DFT results

Compound & Space group & Case & Functional & Remark & Result \\
\hline
HgCdO2 & C2/m & N on O's site & DFT-HSE06 & The perfect crystal gains by a distortion that a defect or a carrier set off in another calculation, so it is probably unstable at 0 K, and these numbers are for the undistorted form & (+/0) thermodynamic transition level above the valence band edge 0.63 eV; (+/0) thermodynamic transition level below the conduction band edge 1.35 eV; (0/-) thermodynamic transition level above the valence band edge 1.58 eV; (0/-) thermodynamic transition level below the conduction band edge 0.40 eV \\
Pt6CdAl & P4/mmm & on the lattice of Pt6InAl & r²SCAN-L & - & calculated band gap E_g 0.00 eV \\
AuAsTe & P-1 & - & r²SCAN+rVV10 & - & Au–As nearest-neighbor distance 2.51 Å; As–Te nearest-neighbor distance 2.66 Å \\
Ni2PTe2 & P63/mmc & sheet, 2 layers & r²SCAN+D3(BJ) & - & mean NN distance 2.423 Å; thickness t measured between outermost atomic centres 13.94 Å; mean interlayer d-spacing 8.690 Å \\